DFT-r2SCAN gives tetragonal Pd$_5$Ag (P4/mmm) a cell volume (Z = 1) of 91.69 Å³.
r²SCAN+U+rVV10 gives Sn3VO5 (Pmmn) a cell volume (Z = 2) of 266.2 Å³ and a volume per atom of 14.79 Å³.
DFT-r2SCAN predicts that RbMo3Se3 (P6_3/m) has a cell volume of 345.7 Å³, a number of atoms in the cell of 14 and a volume per atom of 24.70 Å³.
DFT-PBEsol gives orthorhombic PtFe (Pmma) a cell volume of 53.48 Å³ and a number of formula units Z of 2.
SevenNet-0 (machine-learned potential) gives hexagonal WCo (P6$_3$/mmc) a cell volume (Z = 6) of 159.5 Å³.
r²SCAN+rVV10 predicts that Mg3NTe2 (I4/mmm) has a cell volume (Z = 4) of 525.8 Å³ and a volume per atom of 21.91 Å³.
r²SCAN+SOC predicts that cubic ScIrRh$_6$ (Fm$\bar{3}$m) has a cell volume of 454.0 Å³ and a number of formula units Z of 4.
PET-MAD-S 1.6 (machine-learned potential) gives monoclinic Cs$_3$RbAu$_2$P$_2$ (Pm) a cell volume of 273.8 Å³ and a number of formula units Z of 1.